DFT results

tetragonal Ba2 Rh1 Ru1 Sn2 (P-4m2) by HSE06 -> volume of the unit cell (6 atoms) 174.2 Å³
orthorhombic Al2 Si2 Zn1 (Cmcm) by r2SCAN -> volume of the unit cell (Z = 32) 2800 Å³
hexagonal Ca2 Cu3 Ge1 (P63/mmc) by PET-MAD-S 1.6 (machine-learned potential) -> volume of the unit cell (12 atoms) 209.3 Å³
Sc2ZrZn (P4/mmm) by LDA -> volume of the unit cell (Z = 1) 77.60 Å³
TaSnSe4 (P2/m) by LDA -> volume of the unit cell (6 atoms) 143.3 Å³, volume per atom 23.88 Å³
hexagonal Al1 P3 Y2 (P-6m2) by PBEsol -> volume of the unit cell 122.6 Å³, number of formula units Z 1
monoclinic La2 Li1 O6 Ru1 (P21/c) by PET-OMat-S+D3(BJ) (machine-learned potential) -> volume of the unit cell (Z = 2) 244.3 Å³, volume per atom 12.21 Å³
tetragonal Ag2 Ru1 Zr1 (I4/mmm) by LDA -> volume of the unit cell (Z = 2) 128.4 Å³
tetragonal Cu1 Pd2 Zr2 (P4/mbm) by r2SCAN -> volume of the unit cell 180.8 Å³, number of formula units Z 2
tetragonal Al1 Ba1 Ga1 Te4 (P-42m) by N12 -> volume of the unit cell 484.1 Å³, number of atoms in the cell 14
anti-Th3P4-type La4Sb3 by r²SCAN+rVV10 -> volume of the unit cell (Z = 4) 905.5 Å³, volume per atom 32.34 Å³
HfGa2Al3 (P-4m2) by HSE06 -> volume of the unit cell 108.2 Å³, number of formula units Z 1, volume per atom 18.04 Å³
monoclinic Ag2 Hf1 Mn1 S4 (Pm) by r²SCAN+rVV10 -> volume of the unit cell 162.4 Å³, number of atoms in the cell 8
rhombohedral Al2 Cu1 Ga3 O8 (R3m) by PBEsol -> volume of the unit cell (hexagonal axes, 42 atoms) 416.1 Å³
orthorhombic Ag8 S1 (Immm) by MACE-MPA-0 (machine-learned potential) -> volume of the unit cell (Z = 2) 360.9 Å³
tetragonal As2 Ca1 Fe1 Rh1 (I-4m2) by r2SCAN -> volume of the unit cell (Z = 2) 180.4 Å³